Simulation summary

| formula | space group | method | result |
|---|---|---|---|
| Ba2CuF6 | Cmce | PBEsol | cell volume (36 atoms) 538.7 Å³; volume per atom 14.96 Å³ |
| Ba1 Mg2 Sb2 | P-3m1 | r2SCAN+rVV10 | cell volume 160.7 Å³; number of atoms in the cell 5 |
| N5 Ta4 Ti1 | P-6m2 | OFR2 | cell volume 105.5 Å³; number of formula units Z 1; volume per atom 10.55 Å³ |
| CoRu8 | C2/m | PET-OMat-S (machine-learned potential) | cell volume 242.5 Å³; number of atoms in the cell 18 |
| BaLa5In2 | P4/mmm | PBEsol | cell volume 254.4 Å³; number of atoms in the cell 8 |
| B3 Ca1 Pt6 | Cm | r2SCAN | cell volume (Z = 2) 284.8 Å³; volume per atom 14.24 Å³ |
| Fe1 Ga2 La1 | Cmcm | r2SCAN | cell volume 325.8 Å³; number of formula units Z 4 |
| Co1 In2 Ni1 | P4/mmm | MACE-MPA-0 (machine-learned potential) | cell volume 61.80 Å³; number of formula units Z 1 |
| ordered SnSe1.5Te0.5 | P-6m2 | r2SCAN+rVV10 | cell volume 314.1 Å³; number of atoms in the cell 12 |
| P1 S1 Sc1 | Cmce | r2SCAN | cell volume (24 atoms) 403.4 Å³; volume per atom 16.81 Å³ |
| Cd2 Mg2 S1 Se2 Te1 | Amm2 | PBEsol | cell volume (16 atoms) 443.6 Å³ |
| Br1 Cs1 I2 K2 | Cmmm | PET-OMat-S (machine-learned potential) | cell volume (24 atoms) 1188 Å³ |
| Br10 Co1 Pr6 | P-1 | r2SCAN+rVV10 | cell volume 574.3 Å³; number of atoms in the cell 17 |
| Ga1 Ge3 Ti2 | Amm2 | r2SCAN | cell volume 190.4 Å³; number of atoms in the cell 12 |
| Al1 Cu2 In1 Te4 | I-4 | HSE06 | cell volume (16 atoms) 465.4 Å³ |
| As1 Mg1 P1 Si1 | Cc | HSE06 | cell volume (Z = 4) 352.8 Å³ |